DFT results

| Compound | Symmetry | Method | Result |
|---|---|---|---|
| Ti3NbN4 | P4/mmm | PET-OMat-S (machine-learned potential) | volume of the conventional unit cell 80.19 Å³; number of formula units Z 1 |
| As2GaIn | No. 166 | r²SCAN | cell volume V (hexagonal axes) 251.2 Å³; number of formula units Z 3; volume per atom 20.93 Å³ |